DFT results

DFT-r2SCAN gives Ca$_2$Bi$_2$O$_2$S$_3$ (#12) an isochoric specific heat at 298 K of 0.323 J/(g K). DFT-r2SCAN predicts that Nb$_6$RuPt (#200) has a mean Bader charge (Nb) of 0.66 e, a mean Bader charge (Ru) of -1.79 e and a mean Bader charge (Pt) of -2.15 e. DFT-r2SCAN predicts that ordered Sc$_4$ZrZn$_{0.5}$Hg$_{0.5}$ (#139) (-2% uniaxial strain along [110]) has a mean transverse strain of 0.567 %. MGGAC gives Ti$_2$TaCo (#40) a density of states within about 0.2 eV of the Fermi level of 1.095 states/eV per atom. DFT-r2SCAN predicts that Ra2PbTeO6 (Fm-3m) has a mean Bader basin volume (Ra) of 27.2 Å³, a mean Bader basin volume (Pb) of 18.6 Å³, a mean Bader basin volume (Te) of 8.6 Å³ and a mean Bader basin volume (O) of 14.4 Å³. r²SCAN+rVV10 gives the AuSn$_4$(110)/Ru(0001) interface a work of separation of 3.01 J/m², a shortest distance across of 2.57 Å and a contact potential of -0.788 eV. r²SCAN+rVV10 predicts that Ba$_4$HfAs$_4$ (#137) has a computed least direct gap of 1.05 eV and a computed band gap with spin-orbit coupling of 0.95 eV. r²SCAN+rVV10 gives La2UTc2 (C2/c) a shear modulus of 26 GPa and a Young's modulus of 69 GPa. DFT-r2SCAN predicts that zinc metasilicate (ZnSiO$_3$) (#161) has a static dielectric constant of 24. DFT-r2SCAN predicts that Pu(TeO3)2 (P21/c) has an elastic constant (C46) of 0.4 GPa. DFT-r2SCAN gives Ti$_2$CSe (#194) an electrons per atom (filled shells, Ti 3d) of 2.9, a band centre from the Fermi level (filled shells, Ti 3d) of -2.97 eV, an electrons per atom (filled shells, C 2p) of 3.4, a band centre from the Fermi level (filled shells, C 2p) of -3.59 eV, an electrons per atom (filled shells, Se 4p) of 4.6 and a band centre from the Fermi level (filled shells, Se 4p) of -4.70 eV. DFT-r2SCAN predicts that LaScPt$_2$Ga (#119) has an electrons per atom (filled shells, Pt 5d) of 8.9, a band centre from the Fermi level (filled shells, Pt 5d) of -3.74 eV, an electrons per atom (filled shells, Ga 4s) of 1.3, a band centre from the Fermi level (filled shells, Ga 4s) of -6.81 eV, an electrons per atom (filled shells, Ga 4p) of 2.4 and a band centre from the Fermi level (filled shells, Ga 4p) of -3.05 eV. DFT-r2SCAN gives AgPdNpO$_6$ (#15) a magnetisation of 0.18 T and a spin polarisation at Fermi level of 19 %. DFT-r2SCAN predicts that Na$_5$YbTaP$_4$ (#9) has a field gradient Vzz (Ta) of -7.79 ×10²¹ V/m², a field gradient's asymmetry (Ta) of 0.56, a quadrupole coupling size (Ta) of 597 MHz and a highest NQR line (Ta) of 124 MHz. DFT-r2SCAN predicts that Be on Ga's site next to Si on In's site in CuAu-I ordered InGaAs2 (P-4m2) (an ordered alloy) has a binding energy (positive if they attract) (Be_Ga(-1) + Si_In(+1) → Be_Ga–Si_In(0)) of 0.23 eV. r²SCAN+rVV10 predicts that TlSbO$_3$ (#182) has a mean electron effective mass of 1.70 m_e. HSE06 + SOC predicts that negative charge carriers (e⁻) in tin monoxide (SnO) (#31) has a Seebeck coefficient at 900 K (doping 1e+18 per cm³) of -580 μV/K, a Seebeck coefficient at 900 K (doping 1e+19 per cm³) of -385 μV/K, a Seebeck coefficient at 900 K (doping 1e+20 per cm³) of -215 μV/K and a Seebeck coefficient at 900 K (doping 1e+21 per cm³) of -106 μV/K. DFT-r2SCAN predicts that ordered MgIn$_{1.5}$Ga$_{0.5}$O$_4$ (#166) (-3.6% biaxial strain in the (11-20) plane) has a computed band gap of 2.8 eV. DFT-r2SCAN predicts that CaLaGa$_3$ (#63) has an elastic constant (C11) of 90.3 GPa, an elastic constant (C12) of 31.9 GPa, an elastic constant (C13) of 27.6 GPa, an elastic constant (C22) of 108 GPa, an elastic constant (C23) of 32.3 GPa and an elastic constant (C33) of 132 GPa. r²SCAN with HSE06 band edges predicts that TiNi2Ga on β-Ga2O3(100) (remark: this method failed its lab check) has an electron barrier of 0.14 eV and a hole barrier of 4.05 eV. r²SCAN+rVV10 gives C$_4$H$_{10}$Hg$_2$O$_6$P$_2$ (#14) an elastic constant (C44) of 13.9 GPa, an elastic constant (C55) of 28.4 GPa, an elastic constant (C66) of 3.4 GPa, an elastic constant (C15) of 12.4 GPa, an elastic constant (C25) of 20.4 GPa and an elastic constant (C35) of 17.9 GPa. DFT-PBEsol predicts that ZrPtNi$_4$ (#216) (at 2.5 GPa) has a lowest optical phonon at the zone centre (negative if imaginary) of 126.9 cm⁻¹. DFT-r2SCAN predicts that Y$_3$Ni$_4$Zn$_7$ (#12) has a states at the Fermi level per eV per atom of its element (Y 4d) of 0.79, a states at the Fermi level per eV per atom of its element (Ni 3d) of 0.47 and a states at the Fermi level per eV per atom of its element (Zn 3d) of 0.009. DSH gives Cs$_2$SeF$_2$Br$_4$ (#139) a computed band gap of 3.8 eV. optB88-vdW predicts that the (001) surface of Ca2RhN2 (I4/mmm) (18.4 Å film) has a surface energy of 1.0 J/m2. r²SCAN+U gives SrPb$_2$CrF$_8$ (#2) a magnetisation of 0.24 T. r²SCAN+rVV10 shifted to the HSE06 gap predicts that C$_{18}$H$_{10}$N$_4$ (#15) has a refractive index at 589 nm (along b) of 1.58, a refractive index at 589 nm (at 36° from c) of 1.94 and a refractive index at 589 nm (at 45° from a) of 2.05. r²SCAN+rVV10 gives the MgTiO$_3$(01-12)/Sr$_3$P$_2$O$_8$(01-12) interface a work of separation of 0.862 J/m², a shortest distance across of 1.98 Å and an interface dipole of 0.947 eV. DFT-r2SCAN gives Na4Ga3Ge3O12Cl (P-43n) (at 300 K) a cubic forces at classical thermal displacements percent of harmonic of 17, a four phonon percent of heat carrying phonons scattering of 11 and a tunnelling percent of conductivity of 11. r²SCAN+rVV10 shifted to the HSE06 gap predicts that Bi$_3$GaS$_6$ (#36) has a refractive index at long wavelengths of 3.25, an electronic permittivity of 10.5, a refractive index at 589 nm of 3.85, a birefringence at long wavelengths of 0.071, a birefringence at 589 nm of 0.086 and an onset of direct absorption at 1 per μm of 2.37 eV. r²SCAN+U gives SrLa$_3$Mn$_3$CrO$_{12}$ (#146) a hole mass (in the ab plane) of 0.60 m_e and a hole mass (along c) of 1.7 m_e. r²SCAN+U gives K$_2$Cr$_2$SnO$_6$ (#12) a volume of 14 Å³/atom.